We ran r2SCAN+U on La2CuPtO6 (P2_1/c, monoclinic) and found that its mean local plus induced spin moment per Cu atom is 1 μB. When Ba2VH6 (Fm-3m) is calculated with r2SCAN meta-GGA, the mean local plus induced spin moment per V atom is 3 μB. When Mn3PtS8 (R-3m, rhombohedral) is calculated with r2SCAN+rVV10, the mean local plus induced spin moment per Mn atom is 3 μB. When Mg5MnSb4 (P3m1) is calculated with r2SCAN meta-GGA, the mean local plus induced spin moment per Mn atom is 4.82 μB. We ran r2SCAN meta-GGA on CsRu(SO4)2 (R-3, rhombohedral) and found that its mean local plus induced spin moment per Ru atom is 1 μB. When C26H28CoN6O8 (P-1) is calculated with r2SCAN+rVV10, the mean local plus induced spin moment per Co atom is 3 μB. When FeW(PO4)2 (P2_1/m, monoclinic) is calculated with r2SCAN+U, the mean local plus induced spin moment per Fe atom is 4 μB and the mean local plus induced spin moment per W atom is 2 μB. When MgNbFeIr (F-43m, cubic) is calculated with r2SCAN meta-GGA, the mean local plus induced spin moment per Fe atom is 1.93 μB. We ran r2SCAN+U on ZnCrRhO4 (Imma, orthorhombic) and found that its mean local plus induced spin moment per Cr atom is 3 μB. When Cs2KCdF6 (Fm-3m, cubic) is calculated with r2SCAN meta-GGA, the mean local plus induced spin moment per Cd atom is 0.34 μB and the mean local plus induced spin moment per F atom is 0.11 μB.